Computed values

compound, space group, theory, net moment [μB per formula unit]
AuNiO2, R-3m, r2SCAN, 1.00
Cu2FPSe4, C2/m, r²SCAN+rVV10, 0.00
L12 FePd3, -, PBE, 4.36
HgIn2O4, Fd-3m, r²SCAN+rVV10, 0.00